First-principles data

Crystal; Space group; Method; Result
rock-salt magnesium telluride; -; PBEsol; "unit cell volume 206.0 Å³; number of atoms in the cell 8; volume per atom 25.75 Å³"
Cs2CuInCl6; P-6m2; r2SCAN+rVV10; "cell volume V (Z = 2) 546.0 Å³; volume per atom 27.30 Å³"
Sr4CdTl3 intermetallic; I4/mmm, tetragonal; r2SCAN+rVV10; cell volume V (Z = 2) 523.8 Å³
rubidium hafnium boride RbHf12B27; P6/mmm, hexagonal; r2SCAN; "volume of the conventional unit cell 848.0 Å³; number of atoms in the cell 80"
Zn6SSeTe4; P3m1, trigonal; PBEsol; "volume of the unit cell 306.7 Å³; number of atoms in the cell 12"
gold(I) chloride; P6_3mc, hexagonal; PBE+D3; "cell volume V (Z = 2) 92.19 Å³; volume per atom 23.05 Å³"
Mn2O2(SeO4); C2, monoclinic; r2SCAN+U+rVV10; volume of the conventional unit cell (18 atoms) 203.6 Å³
Pd3Ni5 intermetallic; P2/m, monoclinic; PBEsol; "volume of the unit cell 96.74 Å³; number of atoms in the cell 8"
iridium aluminum oxide IrAlO4; I4_1md, tetragonal; PBEsol; "unit cell volume 233.3 Å³; number of formula units Z 4"
Mg2SiSe4; I-42m, tetragonal; PBEsol; "cell volume 370.3 Å³; number of atoms in the cell 14"
Ag4TeO4S; P2_13, cubic; PBEsol; unit cell volume (40 atoms) 644.4 Å³
Nb2RuTi3; P63/mmc; r2SCAN; "volume of the conventional unit cell (12 atoms) 200.6 Å³; volume per atom 16.72 Å³"
Hf3TiC2O2; P-3m1; SevenNet-l3i5 (machine-learned potential); "unit cell volume 195.6 Å³; number of formula units Z 2"
CuAgZnSiSe2Te2; C2, monoclinic; HSE06; unit cell volume (Z = 2) 409.7 Å³
HfZrMo2 intermetallic; P4/mmm, tetragonal; HISS+SOC; "unit-cell volume 73.02 Å³; number of formula units Z 1; volume per atom 18.25 Å³"
CoGaNbO6; P212121; r2SCAN+U; "unit cell volume 415.8 Å³; number of atoms in the cell 36; volume per atom 11.55 Å³"